Computed values

Q: What does r2SCAN meta-GGA give for K3Co(CN)6 [P21/c]?
A: The max. polar LO freq. is 2178 cm^-1.